Simulation summary

Crystal	Space group	Method	Remark	Result
tetragonal AuGa4Ir3La2	P-4m2	DFT (r2SCAN)	-	permittivity at 633 nm (ε1) -2.2; permittivity at 633 nm (ε2) 16
HfOs/GaAs(001) stack	-	r²SCAN with HSE06 band edges	this method failed its lab check	electron barrier 0.36 eV; hole barrier 0.87 eV